At the r2SCAN level, monoclinic Sc2Ge2Te7 in C2/m shows a conventional cell volume (Z = 2) of 770.8 Å³.